According to r²SCAN, amorphous Mo–Si (51 at.% Mo and 49 at.% Si) (remark: a learned potential made the glass; this method failed its lab check) has a κ_tot at 100 K of 1.66 W m⁻¹ K⁻¹, a κ_tot at 150 K of 2.35 W m⁻¹ K⁻¹, a κ_tot at 200 K of 3.00 W m⁻¹ K⁻¹, a κ_tot at 250 K of 3.62 W m⁻¹ K⁻¹, a κ_tot at 400 K of 5.45 W m⁻¹ K⁻¹ and a κ_tot at 500 K of 6.68 W m⁻¹ K⁻¹.
At the r²SCAN level, amorphous Zr61Y39 (remark: a learned potential made the glass; some cells are partly ordered; this method failed its lab check) shows a κ_tot at 100 K of 1.71 W m⁻¹ K⁻¹, a κ_tot at 150 K of 2.39 W m⁻¹ K⁻¹, a κ_tot at 200 K of 3.05 W m⁻¹ K⁻¹, a κ_tot at 250 K of 3.70 W m⁻¹ K⁻¹, a κ_tot at 400 K of 5.67 W m⁻¹ K⁻¹ and a κ_tot at 500 K of 7.00 W m⁻¹ K⁻¹.